DFT results

orthorhombic WMo₂ (space group Fmmm) | r²SCAN | cell volume (12 atoms): 188.8 Å³ | volume per atom: 15.73 Å³
trigonal Na₂Zr₆C₅ (space group P3̄m1) | r²SCAN+rVV10 | unit cell volume (Z = 1): 220.6 Å³ | volume per atom: 16.97 Å³
cubic VCu₃ (space group Fm3̄m) | r²SCAN | unit cell volume (16 atoms): 190.4 Å³ | volume per atom: 11.90 Å³
orthorhombic K₂CuZnAlTe₄ (space group I222) | r²SCAN+rVV10 | unit cell volume (Z = 4): 1076 Å³ | volume per atom: 29.90 Å³
NiNb2O6 (space group Pbcn) | AM05 | unit cell volume: 394.2 Å³ | number of atoms in the cell: 36
orthorhombic Cs₂AlBS₄ (space group Pmmn) | r²SCAN+rVV10 | volume of the conventional unit cell (Z = 2): 445.0 Å³ | volume per atom: 27.81 Å³
tetragonal CdIn₂GeSb₄ (space group I4̄2m) | HSE | unit cell volume: 530.5 Å³ | number of atoms in the cell: 16
Cu2In (space group I4/mmm) | GGA-PBEsol | unit cell volume: 87.09 Å³ | number of atoms in the cell: 6 | volume per atom: 14.51 Å³